RuInF6 (R-3, #148)
functional: r2SCAN and HSE06
strongest IR peak position: 515 cm⁻¹
intensity of the strongest infrared line: 1120 km/mol
sum of IR intensities: 2222 km/mol
ω_LO,max: 624 cm⁻¹

DyLi3Sb2 (P-3m1, #164), Dy_Li defect, at (0, 0, 0) on Wyckoff site 1a, growth optimized to form this defect
functional: r2SCAN with HSE06 band edges
remark: further charges may be stable
formation energy with the Fermi level at midgap: 0.62 eV

WSr2O5 (C2/c, #15)
functional: r²SCAN
shortest W–O bond length: 1.89 Å
shortest Sr–O bond length: 2.44 Å

BiV3O9 (C2221)
functional: r²SCAN
remark: has imaginary modes
largest imaginary phonon frequency: -55 cm⁻¹
phonon cut-off frequency ν_max: 1044 cm⁻¹
highest Γ-point LO phonon wavenumber: 1040 cm⁻¹

Mn3B (Cmcm, #63)
functional: r²SCAN
elastic tensor component C44: 122 GPa
elastic tensor component C55: 168 GPa
elastic tensor component C66: 143 GPa

zinc-blende GaP (F-43m), Dy on Ga's site, in the growth that favours it most
functional: r2SCAN with HSE06 band edges
remark: further charges may be stable
formation energy with the Fermi level at midgap: 2.58 eV

CrCo4Ni (P4/mmm)
functional: r²SCAN
CIE L*: 84
a* (CIELAB colour): 3
CIE 1976 b* coordinate: 1
C*_ab: 3

Cu2Bi4LaSr3O12 (P1, #1)
functional: r2SCAN+U+rVV10
main component V_zz of the EFG tensor at La: -9.13 ×10²¹ V/m²
(V_xx − V_yy)/V_zz at the La site: 0.22
La quadrupolar coupling constant C_Q (absolute value): 45.5 MHz
highest La NQR frequency: 9.70 MHz